{"compound": "Ti8Fe6IrRh", "space_group": "I4/mmm, no. 139", "method": "PBEsol+DMFT", "largest lasting moment of a d shell in the paramagnet [μB]": 0.403, "largest instantaneous moment of a d shell [μB]": 1.728, "mass enhancement of the quasiparticles": 1.432}
{"compound": "MgFeSiO4 olivine", "system": "temp. 300 K", "method": "r²SCAN+U", "frequency below which heat is carried in 100 nm grains (50%) [cm-1]": 99, "frequency below which heat is carried in 100 nm grains (90%) [cm-1]": 259}
{"compound": "Hf4AuGaN2", "space_group": "P-6m2, no. 187", "method": "r2SCAN", "interband ε2 (3 eV)": 12, "interband ε2 (5 eV)": 5.4}
{"compound": "KAu(IO3)4", "space_group": "P1", "method": "r2SCAN", "volume [Å³ per atom]": 16.6}
{"compound": "Pb2Fe2OS2F2", "space_group": "I4/mmm, no. 139", "system": "-3% biaxial (001) strain at constant perpendicular cell length", "method": "PET-OMat-S (machine-learned potential)", "lowest optical phonon at the zone centre (negative if imaginary) [cm⁻¹]": 48.43}
{"compound": "TiGa3 on 4H-SiC(0001)", "method": "r²SCAN with HSE06 band edges", "remark": "this method failed its lab check", "electron barrier [eV]": 1.47, "hole barrier [eV]": 1.67}
{"compound": "CaPd2As2", "space_group": "P4/mmm, no. 123", "method": "r2SCAN", "volume [Å³ per atom]": 19.2}
{"compound": "CsSr2Cr2F11", "space_group": "I4/mmm, no. 139", "method": "r²SCAN+U", "energy above hull [meV/atom]": 2, "density [g/cm³]": 4.08}
{"compound": "Na2S4O6·2H2O", "space_group": "C2, no. 5", "method": "r²SCAN shifted to the HSE06 gap", "refractive index at 589 nm (at 51° from c)": 1.64, "refractive index at 589 nm (along b)": 1.66, "refractive index at 589 nm (at 35° from a)": 1.81}
{"compound": "SrIn6Ga2", "space_group": "P4/mmm, no. 123", "system": "Zn on the Ga site (Zn_Ga), 1 of 8 replaced", "method": "r2SCAN", "density of states within about 0.4 eV of the Fermi level [states/eV per atom]": 0.413}
{"compound": "Sr3Al2O6", "space_group": "R-3c, no. 167", "method": "r2SCAN", "density [g/cm³]": 4.06, "energy above competing phases [meV/atom]": 18, "cohesive energy [eV/atom]": 5.89}
{"compound": "Rb2Zn3GeP4", "space_group": "C222, no. 21", "method": "r2SCAN", "electron effective mass [electron masses]": 0.28}
{"compound": "Cu2RuO6", "space_group": "P63/mcm, no. 193", "method": "r2SCAN", "magnetic moment [μB per atom]": 0.22}
{"compound": "Tl2PbBr4", "space_group": "C2/m, no. 12", "method": "PET-MAD-S 1.6 (machine-learned potential)", "bulk modulus [GPa]": 12}
{"compound": "Mg3Se2Te", "space_group": "Imm2, no. 44", "method": "PET-MAD-S 1.6 (machine-learned potential)", "bulk modulus [GPa]": 43}
{"compound": "Th2RuPt3Si4", "space_group": "P-4m2, no. 115", "method": "r2SCAN", "interband ε2 (3 eV)": 16, "interband ε2 (5 eV)": 11}
{"compound": "1L-HfSe2/NbSe2 interface", "method": "r²SCAN+rVV10 with HSE06 band edges", "remark": "this method failed a lab check: a barrier's change between two contacts, against spectra", "electron barrier [eV]": 0.888, "hole barrier [eV]": 0.248}
{"compound": "Ta2Ti4CN2", "space_group": "C2, no. 5", "method": "HSE12s", "density of states within about 0.2 eV of the Fermi level [states/eV per atom]": 0.514}
{"compound": "V6Cr5Ni", "space_group": "Immm, no. 71", "method": "r2SCAN", "magnetisation [T]": 0.070, "spin polarisation at Fermi level [%]": -71}
{"compound": "ZrTi2Ni3PdAs4", "space_group": "Pm, no. 6", "method": "r2SCAN", "elastic constant (C11) [GPa]": 205, "elastic constant (C12) [GPa]": 105, "elastic constant (C13) [GPa]": 95.6, "elastic constant (C22) [GPa]": 221, "elastic constant (C23) [GPa]": 107, "elastic constant (C33) [GPa]": 261}
{"compound": "Ni2In3", "space_group": "P-3m1, no. 164", "method": "r2SCAN", "rms displacement at 298 K (Ni, c) [Å]": 0.081, "rms displacement at 298 K (Ni, perpendicular to c) [Å]": 0.092, "rms displacement at 298 K (In, c) [Å]": 0.083, "rms displacement at 298 K (In, perpendicular to c) [Å]": 0.088}
{"compound": "La2Ir2Cu", "space_group": "C2/c", "method": "r2SCAN", "mean Bader charge (La) [e]": 1.39, "mean Bader charge (Ir) [e]": -1.28, "mean Bader charge (Cu) [e]": -0.23}
{"compound": "Li4Ca3Si2N6", "space_group": "C2/m, no. 12", "method": "r²SCAN+U ΔSCF, scaled to measurement", "estimated energy of Ce³⁺'s lowest 4f-5d absorption [eV]": 1.66}
{"compound": "Cd2Hg3STe4", "space_group": "Cm, no. 8", "system": "(010) slab, 4.5-Å-thick slab", "method": "PBEsol", "calculated smallest direct gap [eV]": 1.561}
{"compound": "BaZrSe3", "space_group": "Pnma", "method": "an optimally tuned hybrid (PBE-based)", "tuned share of exact exchange at short range [%]": 33.4, "spread of the Wannier function that it's tuned on [Å²]": 2.95}
{"compound": "AgCr2Te4", "space_group": "Fd-3m, no. 227", "method": "r²SCAN+rVV10", "magnetic moment [μB per atom]": 0.81}
{"compound": "Ba4La2Ti3Nb2O18", "space_group": "R-3m, no. 166", "method": "r2SCAN", "electrons per atom (filled shells, Ti 3d)": 2.0, "band centre from the valence band top (filled shells, Ti 3d) [eV]": -3.00, "electrons per atom (filled shells, Nb 4d)": 2.6, "band centre from the valence band top (filled shells, Nb 4d) [eV]": -3.54, "electrons per atom (filled shells, O 2p)": 5.0, "band centre from the valence band top (filled shells, O 2p) [eV]": -2.03}
{"compound": "NbAs2(001) [C2/m]/ZnSnF6(01-12) [R-3] interface", "method": "r²SCAN+rVV10", "shortest distance across [Å]": 2.06, "interface dipole [eV]": -2.03}
{"compound": "Mn3Co2Al3", "space_group": "P4/mmm, no. 123", "method": "r2SCAN", "formation energy [eV per atom]": -0.34}
{"compound": "KAg2InCl6", "space_group": "R3, no. 146", "method": "r²SCAN+rVV10", "formation energy [eV per atom]": -1.30}
{"compound": "Ni3PoO6", "space_group": "R3, no. 146", "method": "HSE06", "sizes of the largest moments within atomic spheres (Ni) [μB]": 1.71}
{"compound": "BaAuAl", "space_group": "P213", "method": "r2SCAN", "quadrupole coupling size (Al) [MHz]": 12.4, "highest NQR line (Al) [MHz]": 3.73}